Calculated properties

formula, symmetry, system, functional, remark, result
FeP3O11, C2/c, -, r2SCAN+U, -, spacing between the uppermost valence band and the next one of like spin 0.00 eV
Ti5Pd4Pt, P4/mmm, -, r²SCAN, -, maximum spin moment within an atomic sphere 0.65 Bohr magnetons
CuGeON, Pmc21, (012) surface, r2SCAN+rVV10, may be polar, surface energy 1.3 J/m²
Ag2BeSiO4 (1 2 3), I-4, -, r²SCAN, -, surface energy 0.9 J/m²
Ti5C2N3, P-6m2, -, OFR2, -, density of states within about 0.2 eV of the Fermi energy 0.800 states/eV per atom
Tl3DySc2S6, C2/m, -, r²SCAN, 4f levels left out, distance to the convex hull 8 meV atom⁻¹; crystallographic density D_x 6.04 g/cc; formation energy E_f calculated with spin–orbit coupling (SOC) -1.601 eV per atom
cobalt dioxide (CoO2), Pbcn, -, r2SCAN+U, -, E_f -0.9 eV per atom
Ca5Ga6O14, Cmc21, Ga self-interstitial (Ga_i), DD-RSH-CAM, -, (+/3+) defect level above the top of the valence band 4.64 eV; (+/3+) defect level below the bottom of the conduction band 2.16 eV
Hf8Ti3Ta5Al12, Cmm2, -, r²SCAN, -, E_f -0.4 eV per atom
Ca2AgGe3, Fmmm, -, r²SCAN, -, interband part of Im ε(ω) at a photon energy of 3 eV 14; interband part of Im ε(ω) at a photon energy of 5 eV 6.7
CdInSbTe, R3m, -, r²SCAN, -, "aa component of the lattice thermal conductivity tensor at room temperature (BTE with r2SCAN force constants) 6.08 W m-1 K-1; lattice thermal cond. κ_latt ∥ b (T = 300 K, r2SCAN, Boltzmann eq.) 6.08 W m-1 K-1; lattice thermal conductivity along the c axis at room temperature (BTE, r2SCAN) 5.77 W m-1 K-1; phonon mean free path at 50% cumulative lattice thermal conductivity at room temperature (BTE, r2SCAN) 146.3 nm; κ_L (avg., isotopically pure, 300 K, r2SCAN-BTE) 6.04 W m-1 K-1; r2SCAN BTE 4ph share of heat-carrying phonon scattering at room temperature 20.7 %"
potassium lead hexanitrocuprate(II) (K2PbCu(NO2)6), Fmmm, -, r2SCAN+U, -, magnitude of the Cu spin magnetic moment with spin-orbit coupling 0.55 Bohr magnetons
ZrSnS3, Pnma, missing Zr atom (V_Zr), HSE06, -, (4−/2−) defect level above the top of the valence band 1.06 eV; (4−/2−) defect level below the bottom of the conduction band 0.47 eV
C2H8Br3CuNO, P-1, -, r2SCAN+rVV10, -, absolute value of eQV_zz/h at the copper nucleus 65.0 MHz; highest Cu NQR frequency 32.7 MHz; V_zz(O) -17.2 ×10²¹ V/m²; η_Q(O) 0.82; absolute value of eQV_zz/h at the oxygen nucleus 10.6 MHz; highest O NQR frequency 2.90 MHz
LiMg2Ni (3 1 1), Fm-3m, NM calculation, r²SCAN, -, workfunction 3.1 eV
Y3SbSe2, Immm, -, r2SCAN+rVV10, -, reflectance at a wavelength of 450 nm 24 %; reflectance at a wavelength of 550 nm 19 %; reflectance at a wavelength of 633 nm 13 %; reflectance at a wavelength of 650 nm 13 %
BiMgO2F, P4mm, -, r2SCAN shifted to the HSE06 gap with spin–orbit coupling, -, direct absorption onset at α = 1 μm⁻¹ 3.60 eV; calculated absorption onset energy minus bandgap 0.41 eV; direct absorption onset at α = 10 μm⁻¹ 4.31 eV; direct absorption coefficient at 589 nm 0.00 per μm; ideal solar cell efficiency for a 0.5 μm thick absorber with direct absorption only 0.7 %
Rb3TaS2Se2, Fmm2, "As-for-S substitution (As_S), dopant: As, 12.5%", r2SCAN+rVV10, -, M_tot per cell 1 Bohr magnetons; highest spin magnetic moment among all atomic sites 0.376 Bohr magnetons
ordered Mg0.125Cd0.875Te, I-42m, -, PBEsol, -, volume 34 Å^3/atom
La2CoAlO6, R-3, electrons, r2SCAN+U with spin–orbit coupling, -, thermoelectric power (TEP) at room temperature with doping of 1e+18 per cubic centimetre -628 μV/K; thermoelectric power (TEP) at room temperature with doping of 1e+19 per cubic centimetre -430 μV/K; thermoelectric power (TEP) at room temperature with doping of 1e+20 per cubic centimetre -238 μV/K; thermoelectric power (TEP) at room temperature with doping of 1e+21 per cubic centimetre -83 μV/K
HfTiNi3W, R3m, -, HSE06, -, calculated band gap E_g 0.0 eV
UFeGa, P-62m, +1.6% axial strain in the [0001] direction, r²SCAN, doubtful, magnetic moment 0.2 μB per atom
Na2GaPuBr6, R3, -, r2SCAN+rVV10, -, spacing between the uppermost valence band and the next one of like spin 0.12 eV; energy separation between the spin-up and spin-down valence-band maxima 0.64 eV
yttrium thiophosphate (YPS4), I41/acd, "Ce-for-Y substitution (Ce_Y), Wyckoff site 8b, x = 0, y = 0.25, z = 0.12, growth conditions minimizing the defect formation energy", r2SCAN with HSE06 band edges, -, ΔE_f(q = +1) with the Fermi energy at the VBM -0.72 eV; ΔE_f(q = 0) with the Fermi energy at the VBM 0.21 eV; ΔE_f(q = -1) with the Fermi energy at the VBM 3.87 eV